orthorhombic Y-Rh-Pd compound Y₄RhPd₃ [#25] by DFT (r2SCAN) → real permittivity ε′ at 633 nm -1.3, optical dielectric constant (imaginary part, 633 nm) 17
rhombohedral Ni₂GaSbO₆ [#146] by r²SCAN+U → effective hole mass parallel to the ab plane 7.4 m₀, effective hole mass along the crystallographic c axis 5.5 m₀
YTiSbO6 [P-31c] by DFT (r2SCAN) → bulk modulus divided by modulus of rigidity 2.15, longitudinal wave velocity 7.07 km/s, v_t 3.79 km/s, mean sound speed 4.23 km/s, Θ_D 543 K, lower limit of lattice thermal conductivity 1.5 W/m-K
monoclinic potassium lead indium oxide (K₂PbIn₂O₆) [#12] by DFT (r2SCAN) → In 5s electron count per atom (filled states) 0.6, indium 5s band centre (filled states only, valence band top at zero) -4.00 eV, In 5p electron count per atom (filled states) 0.7, indium 5p band centre (filled states only, valence band top at zero) -2.29 eV, O 2p electron count per atom (filled states) 5.0, oxygen 2p band centre (filled states only, valence band top at zero) -1.40 eV
tetragonal Rh₂AsTe [#99] by r²SCAN+rVV10 → principal EFG component V_zz at the Rh site 3.31 ×10²¹ V/m², rhodium electric field gradient (EFG) asymmetry parameter 0.16, principal EFG component V_zz at the As site -3.88 ×10²¹ V/m², arsenic electric field gradient (EFG) asymmetry parameter 0.00, unsigned quadrupole coupling constant (QCC) of As 29.2 MHz, highest As NQR frequency 14.6 MHz
monoclinic iron tin fluoride (FeSnF₄) [#14] by r²SCAN+U → ΔH_f -2.38 eV/atom
NiCr2PaO8 [I-4m2] by hybrid DFT (HSE06) → computed E_gap 1.89 eV
tetragonal hafnium telluride (Hf₅Te₄) [#87] by DFT (r2SCAN) → V/N 24.2 Å³ per atom
triclinic LiInI₄O₁₂ [#2], 2D slab, 1-layer by GAM → surface ionization potential 6.86 eV
triclinic Lu₂Ge₂O₇ [#2], Mg(Lu) center, Wyckoff site 2i, x = 0.23, y = 0.45, z = 0.24 by r²SCAN with HSE06 band edges (remark: further charges may be stable) → number of unpaired electrons in the 0 charge state 1, number of unpaired electrons in the -1 charge state 0.00
rhombohedral magnesium zinc oxide (Mg₄Zn₃O₇) [#166] by MACE-MPA-0+D3(BJ) (machine-learned potential) → min. optical phonon freq. at Γ (imag. as negative) 69.85 cm⁻¹
trigonal In₆NP₂As₃ [#156] by DFT (PBEsol) (remark: without LO-TO splitting) → highest phonon wavenumber at q = 0 (without LO–TO splitting) 487 cm⁻¹
GdMoO4Cl [C2/m], (110) surface, ending in Cl over O, from the bulk band edges by DFT (r2SCAN) → surface ionization potential 8.58 eV
monoclinic silver copper oxide (AgCuO₂) [#10] by r²SCAN+U → PDOS(E_F) of silver 4d orbitals per eV per atom of Ag 0.46, PDOS(E_F) of copper 3d orbitals per eV per atom of Cu 0.091, PDOS(E_F) of oxygen 2p orbitals per eV per atom of O 0.38
trigonal aluminum bismuth selenide (Al₂Bi₂Se₅) [#164] by DFT (r2SCAN) → density of states within about 0.2 eV of the Fermi energy 0.285 states/eV per atom
rhombohedral thulium silver chloride (TmAg₃Cl₆) [#148] by DFT (r2SCAN) → G 8 GPa, E 21 GPa
trigonal sodium platinum fluoride (Na₂PtF₆) [#150], holes in the valence band by r²SCAN + spin-orbit coupling (remark: The holes are so heavy that they may hop rather than move in bands, which the calculation assumes) → thermoelectric power at 300 K and a carrier density of 1e+18 cm⁻³ 803 uV/K, thermoelectric power at 300 K and a carrier density of 1e+19 cm⁻³ 605 uV/K, thermoelectric power at 300 K and a carrier density of 1e+20 cm⁻³ 406 uV/K, thermoelectric power at 300 K and a carrier density of 1e+21 cm⁻³ 200 uV/K
triclinic NaPO₃ [#2], C(O) center, Wyckoff site 2i, x = 0.13, y = 0.91, z = 0.24 by r²SCAN with HSE06 band edges → photoluminescence linewidth at 300 K for recombination of a valence-band hole with the defect in charge state -1 0.81 eV
Ti10Si3As3 [P-62m] by DFT (r2SCAN) → elastic tensor component C11 258 GPa, elastic tensor component C12 132 GPa, elastic tensor component C13 52.8 GPa, elastic tensor component C33 292 GPa, elastic tensor component C44 64.9 GPa
monoclinic nickel chromium sulfide (NiCr₂S₄) [#12], neutral V(Ni) center, under nickel-rich conditions by DFT (r2SCAN) → formation energy 1.34 eV
monoclinic lithium molybdenum oxide (Li₅MoO₅) [#12] by r²SCAN+U → energy offset ΔE to the next same-spin valence band 1.57 eV
monoclinic thorium uranium oxide (ThU₄O₁₀) [#5] by r²SCAN+U → E above hull 6 meV per atom, density 10.68 g/cm³
MgTi3Pd12 [P4/mmm] by DFT (r2SCAN) → unscreened intraband plasma energy 3.18 eV, lowest principal unscreened plasma frequency 2.50 eV, lowest plasmon frequency 8.85 eV, LSPR quality factor −ε′/ε″ (λ = 633 nm) 0.15, solar absorptivity of the opaque material 38 %, daylight transmittance of a 10 nm film 13 %
trigonal yttrium fluoride (YF₃) [#165], negative charge carriers (e⁻) by HSE06 + spin-orbit coupling (remark: The electrons are so heavy that they may hop rather than move in bands, which the calculation assumes) → thermoelectric power at 600 K and a carrier density of 1e+18 cm⁻³ -829 uV/K, thermoelectric power at 600 K and a carrier density of 1e+19 cm⁻³ -631 uV/K, thermoelectric power at 600 K and a carrier density of 1e+20 cm⁻³ -432 uV/K, thermoelectric power at 600 K and a carrier density of 1e+21 cm⁻³ -231 uV/K